Simulation summary

Crystal & Space group & Method & Atomic volume [A^3/atom] \\
\hline
MgCd4S2Se3 & R3m, rhombohedral & PET-OMat-S (machine-learned potential) & 27.7 \\